According to r2SCAN+U, MnFe(PO₄)₂ in Pmn2₁, #31 has a field gradient Vzz (Mn) of 3.10 ×10²¹ V/m², a field gradient's asymmetry (Mn) of 0.55, a quadrupole coupling size (Mn) of 24.7 MHz, a highest NQR line (Mn) of 7.04 MHz, a field gradient Vzz (Fe) of -8.88 ×10²¹ V/m² and a field gradient's asymmetry (Fe) of 0.56. According to r2SCAN+rVV10, La₅Sb₄Te in Immm, #71 has a plasma frequency of 2.70 eV, a rms Fermi velocity of 6.15 ×10⁵ m/s, a resistivity times mean free path of 42.5 ×10⁻¹⁶ Ω m², a lowest plasma frequency of 2.52 eV, a highest plasma frequency of 2.88 eV and a resistivity times mean free path along best axis of 37.4 ×10⁻¹⁶ Ω m². According to r2SCAN+rVV10, CsPb₂PdBr₈ in P1̄, #2 has a volume of 31.9 Å³ per atom. According to r2SCAN+U, CuFeO₃ in R3̄, #148 has a density of 5.70 g/cm³ and an energy above competing phases of 32 meV/atom. According to r²SCAN, the BaAu₂Sn (112̄0) surface in R3̄m, #166 (11.9 Å film) has a density of states within about 0.2 eV of the Fermi level of 0.407 states/eV per atom. At the PBEsol level, Ti2MoWGe4Si4 in C222 shows a formation energy of -0.40 eV per atom. According to optB88-vdW, CdHg2TeSSe in P21 (remark: doubtful: it includes the strain energy of another functional's geometry) has an energy of mixing from CdHg2S2Se and CdHg2Te2Se in the Cmc21 structure of 4.454 meV/atom. At the r²SCAN level, CdSc₂HfO₆ in P6̄m2, #187 shows a density of 5.939 g/cm³, a mean distance to the nearest neighbour of 2.049 Å, a lattice constant a of 3.505 Å, a lattice constant c of 12.53 Å and a mean distance from the Sc site to its 6 nearest neighbours of 2.241 Å.